First-principles data

At the CHGNet 0.3.0 (machine-learned potential) level, corundum-type titanium(III) oxide shows a unit cell volume (hexagonal axes, Z = 6) of 316.8 Å³.
At the WC level, tetragonal La2PTe (P4/mmm) shows a unit cell volume (Z = 1) of 119.1 Å³.